compound  space group  method  surface energy of the most stable facet and termination in the N-rich limit [J m⁻²]  Φ (lowest-energy face, lowest-energy termination, N-rich limit) [eV]
ZnZr4N3  P63/mmc  r²SCAN  1.57  4.05